Simulation summary

- Tl2TbTmS4 in P2/m, No. 10: r2SCAN+rVV10 shifted to the HSE06 gap n∞ 2.59, electronic contribution to the dielectric constant 6.68, refractive index at a wavelength of 589 nm 2.76, long-wavelength birefringence 0.084, optical anisotropy Δn (589 nm) 0.105, threshold energy for direct absorption of 1 per micrometer 3.28 eV
- TaRhCu2 in I-4m2, No. 119: r2SCAN mean interband ε″ (800–2500 nm) 37